Computed values

Q: What does hybrid DFT (HSE06) give for Ni(VO)2(PO4)2·4H2O (I4/m)?
A: The sizes of the largest moments within atomic spheres (Ni) is 1.73 μB and the sizes of the largest moments within atomic spheres (V) is 0.72 μB.